| Crystal | Symmetry | System | observed | Method | Remark | Result |
|---|---|---|---|---|---|---|
| Ag1 Nb3 | Cmmm | - | - | DFT (r2SCAN) | - | free-carrier plasma energy without interband screening 5.69 eV; smallest principal Drude plasma energy ħω_p 4.20 eV; lowest plasmon frequency 11.69 eV; plasmonic quality factor −ε1/ε2 at 633 nm 0.36; solar absorptance of an opaque sample 32 %; light transmittance τv of a 10 nm layer 18 % |
| Mo1 O4 Zr1 | I4_1/amd | - | - | r2SCAN+U | - | in-plane electron effective mass m*ab 0.78 m_0; me* along c 8.6 m_0 |
| Pd2 Si2 Yb1 | I4/mmm | - | - | DFT (r2SCAN) | - | Yb 5d projected DOS at the Fermi level (states/eV per Yb atom) 0.48; Yb 4f projected DOS at the Fermi level (states/eV per Yb atom) 2.69; Pd 4d projected DOS at the Fermi level (states/eV per Pd atom) 0.34; Si 3p projected DOS at the Fermi level (states/eV per Si atom) 0.38 |
| Al1 Mn1 | Pm-3m | - | Al1 Mn1 (τ, P4/mmm): ordered moment 1.94 μB (for Mn) | DFT-PBEsol | - | mean density of states in a window of roughly ±0.2 eV centred on EF 1.044 states/eV per atom; average vF 2.647 10⁵ m/s; degree of spin polarisation around EF -83.71 %; maximum site-projected spin moment 1.832 μB |
| Ba1 Ni1 Rh1 Sb2 | I-4m2 | - | - | DFT (r2SCAN) | - | Fermi-level density of states 0.75 per eV per atom |
| Ni1 O6 Si2 Zn1 | C2/c | - | - | r2SCAN+U | - | E_hull 11 meV atom⁻¹; crystallographic density Dx 4.26 g/cm3 |
| Cd3 Ge2 Pd1 Y3 | P-62m | - | - | DFT (r2SCAN) | - | Im ε_inter at ħω = 0.5 eV 16; Im ε_inter at ħω = 0.75 eV 36; Im ε_inter at ħω = 1 eV 25; Im ε_inter at ħω = 1.25 eV 20; Im ε_inter at ħω = 1.5 eV 18; Im ε_inter at ħω = 2 eV 17 |
| Br4 Y1 | C2/m | - | - | r2SCAN+rVV10 | - | E_hull 54 meV atom⁻¹; cohesive energy per atom 3.71 eV atom⁻¹; crystallographic density Dx 3.39 g/cm3 |
| F5 Li1 Ru1 | C2/c | - | - | DFT (r2SCAN) | - | separation of the two highest valence bands in the VBM spin channel 0.67 eV |
| C10H2F4O2Te | P-1 | - | - | GAM | doubtful | directionally averaged hole effective mass (harmonic mean) 7.200 m_0 |
| Sr2TeBr2 | R-3m | +2.25% uniaxial strain along [0001], other dimensions held | - | r2SCAN+D3(BJ) | - | lowest Γ-point phonon frequency excluding acoustic modes (imaginary reported as negative) 52.91 cm-1 |
| As3 Ga1 In3 P1 | P3m1 | under biaxial strain of +1.5% in the (0001) plane, other dimensions fixed | - | DFT-PBEsol | - | calculated band-gap energy 0.0 eV |
| Cu3 Ge1 S4 | Pmn2_1 | - | - | DFT (r2SCAN) | - | real permittivity ε′ at 633 nm 6.1; imaginary part of the relative permittivity at 633 nm 0.67 |
| monoclinic HfO2 | P21/c | W on Hf's site next to a vacancy of Hf | - | DFT (r2SCAN) | W_Hf–v_Hf(+2) can rearrange into a lower defect; the host may rearrange around W_Hf–v_Hf(+2); a lower state of W_Hf–v_Hf(+2) may be missing; the host may rearrange around W_Hf–v_Hf(+1); W_Hf–v_Hf can rearrange into a lower defect | (2+/1+) thermodynamic transition level above the valence band edge 0.17 eV |
| F6 Mo1 Na1 Rb2 | Fm-3m | - | density 4.13 g/cm³ (elpasolite, powder) | r2SCAN+U | - | E_hull 0.0 meV atom⁻¹; crystallographic density Dx 4.19 g/cm3 |
| C6H13Cl2Fe2NO11 | Cc | - | - | r2SCAN+U+rVV10 | - | average Bader charge of N -1.15 e; average Bader charge of H 0.37 e; average Bader charge of Fe 1.92 e; average Bader charge of C 1.21 e; average Bader charge of O -1.23 e; average Bader charge of Cl -0.65 e |
| MgBe2Te3 | Cc | N on Te's site, site 4a at 0.36 0.4 0.1, in the growth that favours it most | - | r2SCAN+rVV10 with HSE06 band edges | - | formation energy (EF = Eg/2) 1.70 eV |
| Al5 Ni1 Y3 | P-62m | - | - | DFT (r2SCAN) | - | plasma frequency 3.04 eV; r.m.s. Fermi speed 4.84 ×10⁵ m/s; ρ0 × λ 26.9 ×10⁻¹⁶ Ω m²; ħω_p,min 2.70 eV; plasma frequency along the direction where it is highest 3.20 eV; product of bulk resistivity and mean free path (ρ0λ) along the optimal axis 25.8 ×10⁻¹⁶ Ω m² |
| L21 Ni2HfGa | - | - | - | DFT (r2SCAN) | - | total DOS at the Fermi energy calculated with SOC 0.66 per eV per atom |
| Cd1 Rb2 Sb2 Sr1 | P-4m2 | - | - | hybrid DFT (HSE06) | - | cell volume per atom 39 A^3/atom |
| P7 Ru12 Zn2 | P-6 | - | - | DFT (r2SCAN) | - | Fermi-level density of states 0.34 per eV per atom |
| K3 Na1 Pa2 Se6 | C2/m | - | - | r2SCAN+rVV10 | - | electron DOS effective mass 8.7 m_0; conduction band effective density of states Nc at 300 K 6.4e+20 per cm³; energy difference from the first conduction band to the next with the same spin 0.04 eV; effective hole mass for density of states calculations 21 m_0; valence band effective density of states Nv at 300 K 2.4e+21 per cm³; separation of the two highest valence bands in the VBM spin channel 0.05 eV |
| Au3 Sb4 Tm3 | I-43d | - | - | DFT (r2SCAN) | 4f moments left out | magnetic moment 0.0 μ_B/atom |
| Cu4 Te4 Ti1 | I-42m | - | - | DFT (r2SCAN) | - | Frohlich constant for electrons 0.125; binding energy of the electron polaron 2.8 meV; polaron mass for electrons 0.85 m_0; average longitudinal optical (LO) phonon energy 22 meV |